First-principles data

Task: estimate the r²SCAN result for La4PtAu3 (Pmm2, #25) (remark: metallic, and in good metals electrons carry most of the heat).
Answer: bulk over shear modulus 4.39, longitudinal sound speed 3.07 km/s, transverse sound speed 1.28 km/s, mean sound speed 1.45 km/s, Debye temperature 144 K and minimum lattice thermal conductivity 0.35 W/(m K)

Task: estimate the r2SCAN, harmonic result for PuMnAl2 (Cmcm, #63).
Answer: lowest optical phonon at Γ (negative if imaginary) by r2SCAN 86 cm⁻¹, highest phonon at Γ without the LO shift by r2SCAN 323 cm⁻¹, lowest phonon among the waves that double the cell (negative if imaginary) by r2SCAN 32 cm⁻¹, most imaginary phonon (negative, or 0 if there is none) by r2SCAN 0 cm⁻¹, top of the phonon spectrum by r2SCAN 332 cm⁻¹ and mean phonon frequency by r2SCAN 194 cm⁻¹

Task: estimate the r²SCAN result for Ca2SbH (P4/nmm, #129).
Answer: bulk modulus 45 GPa

Q: What does r²SCAN give for Rh2NbSn (I4/mmm)?
A: The states at the Fermi level is 0.56 per eV per atom.